Compound & Symmetry & Method & Remark & Magnetic moment [μB/formula unit] \\
\hline
cubic Zr3W & Pm-3n & DFT-PBE & - & 0.00 \\
hexagonal InGaO3 & P63/mmc & DFT (r2SCAN) & - & 0.00 \\
hexagonal TbTaB4 & P6/mmm & DFT-PBE & 4f moments left out & 0.00 \\
AgNiHf2F11 & C2/m & DFT (r2SCAN) & another spin order may be lower & 2.00 \\
orthorhombic Re2Mn4Fe8Si4Bi5 & Cmmm & DFT (r2SCAN) & - & 35.48 \\
MgMnO3 ilmenite & - & r2SCAN+rVV10 & - & 0.00 \\
tetragonal Ca3Ni2V3O12 & I-42d & r2SCAN+U & - & 3.0 \\
tetragonal K2VFCl4 & P4/mmm & OFR2 & other calculations of this phase find no net moment & 2.0 \\
orthorhombic RbLi2I2Br & Imm2 & r2SCAN+rVV10 & - & 0.00 \\
PbScBr4F & C2/m & r2SCAN+rVV10 & - & 0.00 \\
C4H12Co2N2O8P2 & P-1 & r2SCAN+U+rVV10 & - & 0.00 \\
monoclinic MnPdNi10 & C2/m & hybrid DFT (HSE06) & doubtful: the cell isn't fully relaxed; another spin order may be lower & 13.35 \\
monoclinic LuAgSi2O6 & C2/c & hybrid DFT (HSE06) & - & 0.00 \\
monoclinic LiAgAl2S4 & Pc & DFT (r2SCAN) & - & 0.00 \\
orthorhombic CaLa2NpN4 & Fmm2 & DFT (r2SCAN) & - & 3.00 \\
orthorhombic Ti2TaVN6 & Cmcm & DFT (r2SCAN) & - & 0.00 \\
CoNi2Cu & R-3m & hybrid DFT (HSE06) & doubtful: the run may have ended in a false, metastable or unconverged electronic or spin state & 3.51 \\
tetragonal PuTa2Ru3 & P4/mmm & DFT (r2SCAN) & - & 0.00 \\
orthorhombic samarium metaphosphate (SmP3O9) & C2221 & r2SCAN+rVV10 & 4f moments left out & 0.00 \\
Na2InSbS4 & R-3m & r2SCANh & - & 0.00 \\
tetragonal MnRh2Sn & I4/mmm & rev-vdW-DF2 & - & 0.00 \\
rhombohedral MgCrH6 & R-3 & DFT (LDA) & another spin order may be lower & 1.96 \\
hexagonal AcAl3 & P63/mmc & DFT (r2SCAN) & - & 0.00 \\
quaternary Heusler MnCoNiSn & F-43m & r2SCAN+rVV10 & - & 5.96 \\